Q: What does DFT-r2SCAN give for CsNp2O7 (P21, no. 4) (remark: the magnetic order is undecided)?
A: The net spin moment is 0.0 Bohr magnetons per atom.

Task: estimate the Boltzmann equation in PET-MAD, on a structure that the potential relaxed and DFT didn't result for LuCo2AlO6 (Cmcm, no. 63) (temperature: 300).
Answer: average κL at room temperature (MLIP, BTE) 21.76 W/m-K, largest principal value of the lattice thermal conductivity tensor at room temperature (machine learning interatomic potential, phonon BTE) 26.82 W/m-K, lowest principal lattice thermal conductivity (LTC) at room temperature from a phonon BTE calculation with a machine learning potential (MLP) 11.97 W/m-K, κph anisotropy ratio (max/min, 300 K, MLFF + BTE) 2.24, isotropic average of κl at room temperature in the absence of isotopic disorder (MLFF-based Boltzmann transport calculation) 21.78 W/m-K and mean ratio of phonon linewidth to phonon frequency at room temperature from the Boltzmann equation with MLIP force constants 0.8 %

Task: estimate the DFT-r2SCAN result for Cs (Fm-3m, no. 225).
Answer: density ρ 1.77 g/cc, energy above the convex hull of competing phases 2 meV/atom and cohesive energy per atom 0.68 eV atom⁻¹
Experimentally, Cs (Im-3m) has a cohesive energy of 76 kJ/mol (atomisation enthalpy). Experimentally, Cs (bcc, Im-3m) has a density of 1.8785 g/cm³ (293 K).

Q: What does DFT-PBEsol give for the (100) surface of LiCuO2 (C2/m, no. 12) (5.0 Å film)?
A: The surface energy σ is 0.2 J/m².

Task: estimate the r2SCAN+D4 result for Ag2BiTeI3 (Amm2, no. 38).
Answer: cell volume per atom 35 Å3/atom

Q: What does DFT-HSE06 give for PbHgF4 (Fddd, no. 70)?
A: The calculated lowest direct bandgap is 4.12 eV.

Q: What does HSE06@PBE give for Na8SO3 (Pm-3m, no. 221)?
A: The calculated bandgap is 3.3 eV.

Q: What does DFT-PBEsol give for Pt2Al3 (P-3m1) (at 10 GPa)?
A: The c-axis resistivity scaling figure of merit (ρ0λ) is 26.79 10⁻¹⁶ Ω m².